LaPdBi2 (space group P4/nmm) by r²SCAN → cell volume V (Z = 2) 220.4 Å³, volume per atom 27.55 Å³
CaLa2MgAl2 (space group Cmmm) by GGA-PBE → cell volume V (Z = 2) 338.0 Å³
NaGeP (space group P6_3mc) by HSE → cell volume V (Z = 2) 130.1 Å³
BiInSe3 (space group R3m) by vdW-DF3-opt2 → cell volume V (hexagonal axes, 15 atoms) 405.5 Å³